* CoPt₂ (No. 71): DFT-r2SCAN lightness in the CIE L*a*b* color space 86, a* value 2, b* 3, C*_ab 4
* HfTaSnC (P-3m1): DFT-r2SCAN lightness in the CIE L*a*b* color space 74, a* value 3, b* 2, C*_ab 4
* V2CSe (P63/mmc): DFT-r2SCAN lightness in the CIE L*a*b* color space 71, a* value 3, b* -1, C*_ab 3
* GaHfTa2N2 (P63/mmc): DFT-r2SCAN lightness in the CIE L*a*b* color space 81, a* value 2, b* -4, C*_ab 4